monoclinic AgCd₂GaSe₄ in Cm, no. 8 | HSE06+D3 | unit cell volume: 413.4 Å³ | number of formula units Z: 2 | volume per atom: 25.84 Å³
Hf3Nb2C3N2 in I4/mmm | DFT (PBEsol) | volume of the unit cell (20 atoms): 228.8 Å³
trigonal Hf₆ON₂ in P-31m, no. 162 | DFT (r2SCAN) | unit cell volume: 137.5 Å³ | number of formula units Z: 1
rhombohedral RuIrSi₄ in R-3m, no. 166 | DFT (PBEsol) | unit cell volume (hexagonal axes): 269.2 Å³ | number of formula units Z: 3 | volume per atom: 14.95 Å³
tetragonal TiNiCu₂ in P4/nmm, no. 129 | DFT (r2SCAN) | cell volume: 99.36 Å³ | number of formula units Z: 2
NiSi2S5 in P21 | r²SCAN+rVV10 | volume of the conventional unit cell (64 atoms): 1252 Å³
body-centered tetragonal ZnO | PBEsol+D3(BJ) | unit-cell volume (8 atoms): 96.95 Å³
La6Bi3SbTe2 in C2/m | r²SCAN+rVV10 | unit-cell volume (24 atoms): 845.5 Å³